ordered Sc0.8Ga0.2N [Immm, #71]
functional: DFT-PBEsol
softest optical mode frequency at q = 0 (negative if unstable): 87.38 cm^-1
orientation-averaged linear thermal expansion coefficient α_L(300 K): 9.862 ppm/K
average Grüneisen parameter at 300 K: 2.144
C_p(300 K): 39.22 J/(mol K)
298.15 K entropy: 34.48 J/(mol K)

Y2Ni4SnGe3 [P-4m2]
functional: DFT-r2SCAN
E above hull: 24 meV/atom
cohesive energy (E_coh): 4.82 eV atom⁻¹
electronic DOS g(E_F): 0.55 per eV per atom
Sommerfeld constant without mass enhancement: 13.1 mJ/(mol K²)
density: 7.52 g/cm^3
formation energy per atom including spin-orbit coupling: -0.643 eV atom⁻¹